{"compound": "CaZn2", "space_group": "Imma", "method": "BEEF-vdW", "volume of the conventional unit cell [Å³]": 263.6, "number of formula units Z": 4}